DFT results

Crystal  Symmetry  Method  Result
EuZn2P2  P-3m1, no. 164  r2SCAN  volume of the unit cell 98.35 Å³; number of formula units Z 1
LiPbCl3  Cmcm, no. 63  r²SCAN+rVV10  volume of the unit cell (20 atoms) 441.0 Å³
Mn2As2O7  C2  r2SCAN  volume of the unit cell (22 atoms) 277.2 Å³; volume per atom 12.60 Å³
CrMoO6  P21/c, no. 14  r²SCAN+rVV10  volume of the unit cell (Z = 4) 421.1 Å³
Sr3Pd20Si6  Fm-3m, no. 225  r2SCAN  volume of the unit cell (116 atoms) 1883 Å³; volume per atom 16.23 Å³
ZnIn2S4  P63mc  PBE+D3(BJ)  volume of the unit cell (Z = 2) 318.0 Å³
Au2InBi3  P4/mmm, no. 123  r2SCAN  volume of the unit cell (6 atoms) 154.9 Å³
CuIn2GeO6  Pmmn, no. 59  r2SCAN  volume of the unit cell (20 atoms) 229.2 Å³
RbSO4F  P-1, no. 2  SevenNet-l3i5 (machine-learned potential)  volume of the unit cell 241.6 Å³; number of atoms in the cell 14
AlIn2GaAs2Sb2  Pmm2, no. 25  PBE+D3(BJ)  volume of the unit cell 232.8 Å³; number of formula units Z 1
Hf2SnS3Se3  R3, no. 146  rVV10  volume of the unit cell (hexagonal axes) 676.4 Å³; number of atoms in the cell 27
ScGe2Cl6F  P-6m2, no. 187  rev-vdW-DF2  volume of the unit cell (10 atoms) 255.8 Å³
LiCu2VSe4  P-42m, no. 111  HISS+SOC  volume of the unit cell 197.9 Å³; number of formula units Z 1
matlockite-type SmOCl  -  r2SCAN  volume of the unit cell (6 atoms) 107.1 Å³
SiSn  C2/m, no. 12  GFN1-xTB (tight binding)  volume of the unit cell (16 atoms) 438.4 Å³
Co10Pd5Ni  Pm, no. 6  PBEsol  volume of the unit cell 190.1 Å³; number of formula units Z 1
GeC3O8  C2, no. 5  MACE-MPA-0+D3(BJ) (machine-learned potential)  volume of the unit cell (24 atoms) 219.7 Å³; volume per atom 9.156 Å³
Sr2LaCoMnO7  Cm, no. 8  r²SCAN+U  volume of the unit cell (Z = 2) 295.7 Å³
Ho2V6Ni6P7  P-6, no. 174  PBE  volume of the unit cell (Z = 1) 276.6 Å³
Ni3ZnGaGe  P-6m2, no. 187  r2SCAN  volume of the unit cell (6 atoms) 82.80 Å³
TaNbMoC3  Imm2, no. 44  PET-OMat-S (machine-learned potential)  volume of the unit cell 132.7 Å³; number of atoms in the cell 12
Pt  Fm-3m, no. 225  AM05  volume of the unit cell (4 atoms) 59.60 Å³
CaScCuTe3  P21/m, no. 11  r2SCAN  volume of the unit cell (12 atoms) 329.5 Å³
Sn4SbAs2  Fmm2  PBEsol  volume of the unit cell 826.4 Å³; number of atoms in the cell 28; volume per atom 29.52 Å³